compound & symmetry & case & method & remark & result \\
\hline
Pd2Si on InGaAs2(001) & - & - & r²SCAN & - & interface energy 0.97 J/m^2 \\
Sc₃Se₂S₂ & C2/m, monoclinic & - & vdW-DF-C09 & - & density of electronic states g(E) within roughly 0.2 eV on either side of the Fermi level 0.295 states/eV per atom \\
amorphous SnO2 & - & Al on Sn's site & HSE & this method failed its lab check; a learned potential made the glass & CTL standard deviation across sites, (0/-1), relative to E_VBM 0.27 eV \\
BaAl₂Te₂Se₂ & Pnc2, orthorhombic & - & GGA-PBEsol & - & conduction-band effective mass 0.37 m₀ \\
Sc2SeS2 & Immm & Cl on S's site & r2SCAN with HSE06 band edges & - & transition level ε(+/0) measured from the VBM 2.11 eV; donor ionization energy (+/0) 0.02 eV \\
MnRhTeO₆ & P-31c, trigonal & - & r2SCAN+U & - & modulus of elasticity in shear 51.9 GPa; modulus of elasticity in tension 136 GPa; Poisson coefficient 0.31; calculated density 6.21 g/cm^3; bulk modulus B 107 GPa; universal elastic anisotropy index 1.7 \\
RbK₂Gd(PO₄)₂ & P-3m1, trigonal & - & r²SCAN & - & E_hull 11 meV per atom; cohesive energy Ec 5.35 eV atom⁻¹; calculated density 3.89 g/cm^3 \\
Cu₂BrCl & I-42d, tetragonal & - & r2SCAN shifted to the HSE06 gap & - & calculated onset energy in excess of the band gap Eg 0.01 eV; direct optical absorption onset E_onset at 10 μm⁻¹ 4.64 eV; direct absorption coefficient at 589 nm 0.00 per μm; ideal PCE at 0.5 μm absorber thickness (direct transitions only) 15.6 % \\
Sc₆WO₁₂ & R-3, rhombohedral & - & HSE & - & calculated energy gap 4.7 eV \\
Pb₂CdO₂IBr & Cm, monoclinic & - & r2SCAN+rVV10 & - & electron effective mass at 6° from the a axis 0.31 m₀; electron effective mass along the b axis 0.38 m₀; conduction-band effective mass at 6° from the normal to the (001) plane 2.2 m₀ \\
ZrTaAl₂ & Pnma, orthorhombic & - & r²SCAN & - & modulus of elasticity in shear 73.4 GPa; modulus of elasticity in tension 185 GPa; Poisson coefficient 0.26; calculated density 7.41 g/cm^3; bulk modulus B 128 GPa; universal elastic anisotropy index 0.83 \\
Li₂Cd₅O₅ & C2/m, monoclinic & - & r²SCAN & - & unscreened plasma frequency 1.50 eV; r.m.s. Fermi speed 5.47 ×10⁵ m/s; figure of merit ρ0λ 123 ×10⁻¹⁶ Ω m²; min. plasma freq. 1.05 eV; largest principal plasma frequency 1.92 eV; ρ × λ (best axis) 81.7 ×10⁻¹⁶ Ω m² \\
NaTlSrCl₆ & P-31c, trigonal & - & r2SCAN+rVV10 & - & energy separation between the two highest valence bands 0.00 eV \\
C24H12Cl4N4O2S8 & P-1 & - & r2SCAN+rVV10 & - & real permittivity ε′ at 633 nm 5.0; imaginary part of the dielectric function at 633 nm 0.14 \\
Ti₄GeN₂ & Cmcm, orthorhombic & (131) surface plane & r²SCAN & - & γ_surf 1.9 J/m^2 \\
Na₂ScO₆I & R-3, rhombohedral & - & rVV10 & doubtful & hole effective mass (harmonic mean over directions) 4.092 m₀ \\
Si₂S₃O & C2, monoclinic & - & GAM & - & mean atomic volume 21 Å^3/atom \\
Li₂SiF₆ & P-31m, trigonal & - & SCAN & - & mean atomic volume 9 Å^3/atom \\
MgRhP & P-62m, hexagonal & - & r²SCAN & - & average QTAIM charge of Mg 1.67 e; average QTAIM charge of Rh -0.54 e; average QTAIM charge of P -1.13 e \\
HfPt₃S₃Se₅ & Pm, monoclinic & - & PET-OMAD-S+D3(BJ) (machine-learned potential) & doubtful: it relaxed to a cell whose proportions differ from the given one's by over 8% & lowest Γ-point phonon frequency excluding acoustic modes (imaginary reported as negative) 33.84 cm-1 \\
Sc₂ZrGa & P4/mmm, tetragonal & - & r²SCAN & - & real permittivity ε′ at 633 nm -1.3; imaginary part of the dielectric function at 633 nm 20 \\
PtIrSe4 & P2/m & - & r2SCAN+rVV10 & - & average Bader volume of Pt 18.0 Å3; average Bader volume of Ir 17.3 Å3; average Bader volume of Se 21.3 Å3 \\
Al₆TeSe₂S₃ & P3m1, trigonal & - & r2SCAN+D4 & - & ΔHf -0.8 eV atom⁻¹ \\
Zr₄PtB₆ & P-6m2, hexagonal & - & r²SCAN & - & calculated density 7.96 g/cm^3; signed distance to the hull of all other phases (positive above) 111 meV per atom; cohesive energy Ec 6.94 eV atom⁻¹; N(EF) 0.38 per eV per atom \\